DFT results

Compound  Space group  Method  Result
Y4GeSb2Se  P2/m  r2SCAN+rVV10  Vzz at the Ge nucleus -0.90 ×10²¹ V/m²; η of the EFG at Ge 0.20; absolute value of the nuclear quadrupole coupling constant of germanium 4.25 MHz; position of the highest-frequency peak in the germanium NQR spectrum 0.706 MHz; Vzz at the Se nucleus 2.57 ×10²¹ V/m²; η of the EFG at Se 0.88
BiSn2La4  I-42d, No. 122  DFT-r2SCAN  Vzz at the Bi nucleus 19.1 ×10²¹ V/m²; η of the EFG at Bi 0.00; absolute value of the nuclear quadrupole coupling constant of bismuth 195 MHz; position of the highest-frequency peak in the bismuth NQR spectrum 32.4 MHz